Calculated properties

[r2SCAN] Ni₂AlSi (space group P6₃/mmc): resistivity–mean free path product along the worst axis = 16.4 ×10⁻¹⁶ Ω m²
[r2SCAN] TiRhSi (space group P6̄2m): absorption cross section per particle volume (C_abs/V) for a small sphere immersed in water, 400 to 700 nm = 11 μm²/μm³, absorption cross section per particle volume (C_abs/V) for a small sphere immersed in water, 700 to 1350 nm = 3.9 μm²/μm³
[r²SCAN+rVV10] NaCuIn₂Te₄ (space group I4̄): Cu 3d electron count per atom (filled states) = 9.8, band center ε_3d − E_VBM of occupied Cu states = -1.74 eV, In 5s electron count per atom (filled states) = 1.1, band center ε_5s − E_VBM of occupied In states = -6.06 eV, In 5p electron count per atom (filled states) = 1.7, Te 5s electron count per atom (filled states) = 1.7
[PBEsol+SOC] Mg₂Sc₂Co (space group I4/mmm), pressure: 2 GPa (remark: doubtful: the k-mesh, or the interpolation on it, may be too coarse): maximum site-projected spin moment = 0.624 μB
[PBEsol+DMFT] Sc2CoRh3Sn2 (space group Fmmm), -1.5% uniaxial strain along [100]: long-time d-shell moment in the paramagnet (maximum over sites) = 0.409 μB, maximum short-time (τ = 0) d-shell moment = 1.449 μB, QP mass enhancement = 1.308
[r2SCAN] ZrH₂Po (space group R3m): electron eff. mass (ab plane) = 0.33 m₀, electron effective mass along c = 0.36 m₀
[r2SCAN] tetragonal holmium digermanate: electron eff. mass (ab plane) = 0.50 m₀, electron effective mass along c = 0.37 m₀
[r²SCAN with HSE06 band edges] BiNbO₄ (bismuth orthoniobate) (space group P1̄), Pb_Bi, site multiplicity 2, Wyckoff letter i, coordinates 0.27, 0.12, 0.63: ZPL of the conduction-band-to-defect transition (initial charge state 0) = 3.05 eV, dFC (electron capture, initial charge state 0) = 0.75 eV, mean phonon energy of the q → q − 1 electron-capture transition with q = 0 = 57 meV, lower-bound Huang-Rhys factor for capture of an electron by the defect with charge 0 = 13.1, classical energy barrier to non-radiative electron capture by the defect in charge state 0 = 1.76 eV, photoluminescence peak energy for radiative recombination of a conduction-band electron with the defect in charge state 0 = 2.30 eV
[r²SCAN+rVV10] C₁₅H₁₀N₂O (space group P1̄): formation energy from the elements = 0.03 eV per atom
[r²SCAN+rVV10] C₆H₁₆GaNO (space group P2₁): energy above the hull (EAH) = 124 meV/atom, E_coh = 4.03 eV per atom, crystal density = 1.49 g/cm3
[r2SCAN] Y₂AgAl (space group P4/mmm): EFG Vzz (Y) = 0.41 ×10²¹ V/m², EFG asymmetry parameter η at the Y site = 0.32, EFG Vzz (Ag) = 0.46 ×10²¹ V/m², EFG asymmetry parameter η at the Ag site = 0.00, EFG Vzz (Al) = 0.74 ×10²¹ V/m², EFG asymmetry parameter η at the Al site = 0.00
[r²SCAN+rVV10 with HSE06 band edges] K4ZnAs2 (space group R-3m), Al on Zn's site, in the growth that favours it most (remark: further charges may be stable): formation energy (charge +1, Fermi level at VBM) = -0.14 eV, formation energy (charge -1, Fermi level at VBM) = 2.73 eV